Computed values

Co₃Rh₂ (C2/m) by r²SCAN → states at the Fermi level 0.85 per eV per atom
LaIrAs (P63/mmc) by r²SCAN → states at the Fermi level 0.98 per eV per atom
ZrPt4 (Imma) by r²SCAN → states at the Fermi level 0.57 per eV per atom
FeNi3Rh (P1) by r²SCAN → states at the Fermi level 0.82 per eV per atom
BaInSn₄ (F-43m) by r²SCAN → states at the Fermi level 0.43 per eV per atom
ZrCo₆As₄ (P-6m2) by r²SCAN → states at the Fermi level 0.33 per eV per atom
CuAg₁₄Ge (Amm2) by r²SCAN → states at the Fermi level 0.31 per eV per atom
WRu₄Al₃ (I4/mmm) by r²SCAN → states at the Fermi level 0.26 per eV per atom